DFT results

TaNb$_{2}$Sn (#131) was studied in r2SCAN meta-GGA, where its electron-phonon coupling strength equals 1.40, its partial λ of the lowest three phonon branches relative to λ$_{tot}$ equals 32 %, its T$_{c}$ equals 14 K, its superconducting critical temperature T$_{c}$ (anisotropic calculation) equals 15 K, its critical temperature T$_{c}$ estimated with McMillan's equation equals 14 K and its Tc (Allen-Dynes) equals 15 K. In the lab, TaNb2Sn (Pm-3n) shows a superconducting temperature of 16.4 K.

MgNi$_{3}$(P$_{2}$O$_{7}$)$_{2}$ (#14) was studied in r2SCAN+U, where its E$_{f}$ equals -2.25 eV per atom.

orthorhombic chrome carbide (at 1.5 GPa) was studied in r2SCAN meta-GGA, where its density of states within about 0.4 eV of the Fermi energy equals 0.649 states/eV per atom.

GeTaF$_{7}$ (#4) was studied in r2SCAN and r2SCAN+rVV10 (remark: signs depend on the cell's orientation), where its linear electrooptic coefficient r22 (ionic term) equals 6.91 pm/V, its linear electrooptic coefficient r32 (ionic term) equals -3.60 pm/V, its linear electrooptic coefficient r12 (ionic term) equals -2.01 pm/V, its linear electrooptic coefficient r63 (ionic term) equals -1.20 pm/V, its linear electrooptic coefficient r61 (ionic term) equals -1.31 pm/V and its linear electrooptic coefficient r52 (ionic term) equals -0.96 pm/V.

Within r2SCAN meta-GGA, BaAgZn$_{2}$ (#59) is found to have a CIELAB lightness of 83, an a* (CIELAB colour) of -3, a b* (CIELAB color) of 12 and a chroma C* of 12.

Within r2SCAN meta-GGA, Pb2CuPaS5 (Cmc21) is found to have a mean atomic volume of 24.1 Å3/atom.

In vacancy in ScInO3 (R-3) was studied in r2SCAN with HSE06 band edges (remark: further charges may be stable), where its no. of unpaired e⁻ (charge +2) equals 1, its no. of unpaired e⁻ (charge +1) equals 2, its no. of unpaired e⁻ (charge -2) equals 1 and its no. of unpaired e⁻ (charge -3) equals 0.00.

Au substituting for Bi in Mg3Rh3Bi (R-3m) (1 in 4) was studied in r2SCAN meta-GGA, where its energy of substitution equals -0.30 eV.

Within r2SCAN+rVV10, Ba$_{3}$Bi$_{2}$ (#167) is found to have an E$_{hull}$ of 108 meV per atom, a cohesive energy of the solid of 3.42 eV per atom, a crystallographic density D$_{x}$ of 5.18 g/cc and an E$_{form}$ (SOC) of -1.060 eV per atom.

Within HSE06 hybrid DFT, NpCl4 (I41/amd) is found to have a calculated bandgap of 2.60 eV.

Within r2SCAN meta-GGA, ZrAu2Zn6 (C2/m) (remark: metallic, and in good metals electrons carry most of the heat) is found to have a K/G of 3.02, a longitudinal speed of sound of 3.77 km/s, a transverse wave speed c$_{T}$ of 1.81 km/s, a mean sound velocity v$_{m}$ of 2.03 km/s, a Debye temp. of 241 K and a κ$_{L}$,min of 0.65 W m-1 K-1.

Sr$_{4}$HfN$_{4}$ (#2) was studied in r2SCAN meta-GGA, where its mean atomic volume equals 19.5 Å3/atom.

TiTa4W (C2/m) was studied in r2SCAN meta-GGA, where its elastic stiffness C44 equals 77.9 GPa, its elastic stiffness C55 equals 67.5 GPa, its elastic stiffness C66 equals 70.1 GPa, its elastic stiffness C15 equals 8.7 GPa, its elastic stiffness C25 equals -1.9 GPa and its elastic stiffness C35 equals -7.4 GPa.

ScZn$_{4}$Ga$_{2}$ (#65) was studied in r2SCAN meta-GGA, where its electronic density of states at the Fermi level N(E$_{F}$) equals 0.29 per eV per atom.

Within HSE06 hybrid DFT, Li$_{2}$NiGe$_{3}$O$_{8}$ (#212) is found to have a calculated bandgap of 4.86 eV.

A zirconium-on-lanthanum substitution in LaPS$_{4}$ (#142) (site 8a at 0 0.25 0.38) was studied in r2SCAN+rVV10 with HSE06 band edges, where its no. of unpaired e⁻ (charge +1) equals 0.00, its no. of unpaired e⁻ (charge 0) equals 1, its no. of unpaired e⁻ (charge -1) equals 0.00 and its no. of unpaired e⁻ (charge -3) equals 0.00.

Within r2SCAN meta-GGA, SrCo$_{6}$As$_{4}$ (#187) is found to have a bulk resistivity times mean free path along the axis where the product is largest of 85.3 ×10⁻¹⁶ Ω m².

Within r2SCAN meta-GGA, zinc silicate (Zn$_{2}$SiO$_{4}$) (#62) is found to have a Si–O nearest-neighbor distance of 1.62 Å and a Zn–O nearest-neighbor distance of 2.04 Å.

Within r2SCAN meta-GGA, VPd4Cu (Pmmm) is found to have a V$_{zz}$(V) of 3.53 ×10²¹ V/m², a η$_{Q}$(V) of 0.17, an abs(C$_{Q}$) for V of 4.44 MHz, a position of the highest-frequency peak in the vanadium NQR spectrum of 0.949 MHz, a V$_{zz}$(Cu) of -0.82 ×10²¹ V/m² and a η$_{Q}$(Cu) of 0.68.

PdRhTe$_{6}$ (#148) was studied in r2SCAN+rVV10, where its electronic density of states at the Fermi level N(E$_{F}$) equals 0.53 per eV per atom.

Within r2SCAN+rVV10 with HSE06 band edges, O on I's site in PbIBr (Pnma) (remark: further charges may be stable) is found to have a no. of unpaired e⁻ (charge 0) of 1 and a no. of unpaired e⁻ (charge -1) of 0.00.

Within r2SCAN meta-GGA, Y2Ni7Zn3 (P2/m) is found to have an E$_{f}$ of -0.37 eV per atom.

ZnMnSnO$_{4}$ (#91) was studied in r2SCAN+U, where its V$_{zz}$(Zn) equals 1.92 ×10²¹ V/m², its η$_{Q}$(Zn) equals 0.84, its abs(C$_{Q}$) for Zn equals 5.65 MHz, its position of the highest-frequency peak in the zinc NQR spectrum equals 1.53 MHz, its V$_{zz}$(Mn) equals 1.73 ×10²¹ V/m² and its η$_{Q}$(Mn) equals 0.83.

Ta3Fe4Ga (R-3m) was studied in r2SCAN meta-GGA, where its Drude plasma energy ħΩ_p equals 1.64 eV, its rms Fermi velocity ⟨v_F²⟩^(1/2) equals 2.00 ×10⁵ m/s, its electrical resistivity times electron MFP equals 39.6 ×10⁻¹⁶ Ω m², its minimum unscreened plasma frequency equals 1.57 eV, its max. plasma freq. equals 1.67 eV and its product of resistivity and electron mean free path along the most favourable axis equals 38.6 ×10⁻¹⁶ Ω m².